{"formula": "Y3Fe6CoNi2", "sg": "R-3m, No. 166", "xc": "r²SCAN", "Fe–Ni nearest-neighbor distance [Å]": 2.47, "Fe–Co nearest-neighbor distance [Å]": 2.55, "Y–Ni nearest-neighbor distance [Å]": 2.94, "Y–Fe nearest-neighbor distance [Å]": 2.95}